- HfV2Ta6C6 (Immm), -3.6% isotropic strain within the (010) plane: SG4 computed VBM–CBM gap 0.00 eV
- In2C3N6 (C2/m): PBEsol min. optical phonon freq. at Γ (imag. as negative) 82.53 1/cm
- ScHf2Ti3 (P-62m): r2SCAN Sc 3d projected DOS at the Fermi level (states/eV per Sc atom) 0.45, Hf 5d projected DOS at the Fermi level (states/eV per Hf atom) 0.55, Ti 3d projected DOS at the Fermi level (states/eV per Ti atom) 0.71
- CsLiSe (P4/nmm): r2SCAN static relative permittivity 8.7
- Au3SeF2 (Immm): r2SCAN E_f -0.42 eV per atom
- Sr2Ir4ZnSb3 (P-4m2): r2SCAN free-carrier plasma energy without interband screening 3.33 eV, minimum Drude plasma frequency over polarization directions 2.60 eV, energy of the lowest plasmon mode 13.74 eV, plasmonic quality factor −ε_1/ε_2 at 633 nm 0.05, solar-weighted absorptance of an optically thick sample 45 %, visible light transmittance of a 10 nm film 29 %
- Sr3Sn2Se5 (P1): HSE06 computed VBM–CBM gap 1.19 eV
- LiYSiO4 (P21/c), calculated at 300 K: r2SCAN phonon thermal conductivity 6.8 W/(m K), κ_lat without phonon-isotope scattering 6.8 W/(m K), phonon thermal conductivity κ_ph in grains of size 100 nm 4.5 W/(m K), lattice thermal diffusivity (D_lat) 2.8 mm²/s, constant-volume volumetric heat capacity ρc_v 2.42 MJ/(m³ K), heat-capacity-weighted anharmonic phonon linewidth as a percentage of frequency 1.7